Crystal, Symmetry, System, Method, Remark, Result
MgPt2Al, P4/mmm, at the lattice parameters of MgAu2Al, PET-OMAD-S (machine-learned potential), -, lowest optical phonon at the zone centre (negative if imaginary) 61.85 cm⁻¹
KCuFe(PO4)2, P21/c, -, r2SCAN+U, -, field gradient Vzz (K) 2.37 ×10²¹ V/m²; field gradient's asymmetry (K) 0.99; quadrupole coupling size (K) 3.46 MHz; highest NQR line (K) 1.99 MHz; field gradient Vzz (Cu) -17.3 ×10²¹ V/m²; field gradient's asymmetry (Cu) 0.73
Ba3CaMg2, P4/mmm, -, r2SCAN meta-GGA, "metallic, and in good metals electrons carry most of the heat", electronic thermal conductivity by Wiedemann Franz at 300 K 13 W/(m K); bulk over shear modulus 1.52; longitudinal sound speed 3.00 km/s; transverse sound speed 1.78 km/s; mean sound speed 1.97 km/s; Debye temperature 163 K; minimum lattice thermal conductivity 0.28 W/(m K)
Ca5In3, P-62m, -, r2SCAN meta-GGA, -, resistivity times mean free path along worst axis 100 ×10⁻¹⁶ Ω m²